First-principles data

With r²SCAN, we obtain for cubic Zn3BeS4 in P-43m, cubic an E_form of -1.02 eV atom⁻¹. With PET-MAD-S 1.6 (machine-learned potential), we obtain for monoclinic MgHfNbC in P2/c, monoclinic (2 + 2 superlattice) an E_form of -0.49 eV atom⁻¹. Calculations on orthorhombic ErSCl in Pmmn, orthorhombic with r²SCAN+rVV10 yield an Er-projected mean phonon frequency of 107 cm^-1, a S-projected mean phonon frequency of 249 cm^-1 and a Cl-projected mean phonon frequency of 169 cm^-1. Calculations on monoclinic Ca2MnHfO6(10-1) in P21/c, monoclinic (O termination above O and O, from the bulk band edges) with r²SCAN+U yield a surface IP of 6.55 eV. Calculations on monoclinic CrMn4Ru in C2, monoclinic with r²SCAN yield a magnitude of the Ru quadrupole coupling constant of 41.5 MHz and a highest-frequency Ru NQR line of 11.9 MHz. Calculations on BaSrSiS4 in P21/m with r²SCAN+rVV10 yield an E_hull of 0.0 meV atom⁻¹, an energy of cohesion of 4.93 eV atom⁻¹ and a calculated density of 3.55 g/cm3. Calculations on hexagonal LaAuZn in P-6m2, hexagonal with r²SCAN yield an intensity reflection coefficient at 450 nm of 48 %, an intensity reflection coefficient at 550 nm of 62 %, an intensity reflection coefficient at 633 nm of 69 % and an intensity reflection coefficient at 650 nm of 70 %. Calculations on Ag2InAlSe4 in I-4 with r²SCAN+rVV10, harmonic yield a r2SCAN rms vibrational amplitude of Ag per Cartesian direction at 298 K of 0.199 Å. With r²SCAN, we obtain for monoclinic BaSn3Ge in Cm, monoclinic a nearest-neighbour Sn–Ge distance of 2.84 Å and a nearest-neighbour Ba–Sn distance of 3.62 Å. With r²SCAN+rVV10, we obtain for K4As3 in Cmcm an n-type DOS effective mass of 1.6 mₑ, a 300 K effective density of conduction-band states NC of 5.2e+19 per cm³, a splitting between the lowest CB and the next like-spin CB of 0.00 eV, a hole mass of 1.6 mₑ, a mh* (DOS) of 1.7 mₑ and an effective DOS Nv (T = 300 K) of 5.4e+19 per cm³. Calculations on orthorhombic RbPr2CuS4 in Cmcm, orthorhombic with r²SCAN+rVV10 yield an electron effective mass along [100] of 0.32 mₑ, a conduction-band effective mass along b of 0.88 mₑ and an electron effective mass along [001] of 2.1 mₑ. With r²SCAN with HSE06 band edges, we obtain for a fluorine dopant on a selenium site (F_Se) in monoclinic CuAuSe4 in P21/m, monoclinic (site 2e at 0.65 0.25 0.07, in the growth that favours it most) a formation energy at the VBM for charge state +1 of 1.18 eV, a formation energy at the VBM for charge state 0 of 1.65 eV and a formation energy at the VBM for charge state -1 of 2.33 eV. With BLYP, we obtain for LaIrAu in P-6m2 a volume per atom of 25.2 A^3/atom. Calculations on tetragonal ordered Ta0.5Nb2.5W2 in P4/mmm, tetragonal with r²SCAN yield a real part of the dielectric function at 633 nm of -2.9 and an ε2 at 633 nm of 22. Calculations on hexagonal Rh2SnBi in P-6m2, hexagonal with r²SCAN yield an optical absorption per unit volume of a small spherical particle in water between 400 and 700 nm of 20 μm²/μm³ and an optical absorption per unit volume of a small spherical particle in water between 700 and 1350 nm of 6.1 μm²/μm³. With HSE, we obtain for a chlorine dopant on an oxygen site (Cl_O) in trigonal CsTa3O6(SeO3)2 in P-3m1, trigonal (site 6i at 0.49 0.51 0.82) a (1+/0) CTL above the VBM of 3.19 eV, a (1+/0) CTL below the CBM of 0.96 eV, a (0/1-) CTL above the VBM of 3.25 eV and a (0/1-) CTL below the CBM of 0.90 eV.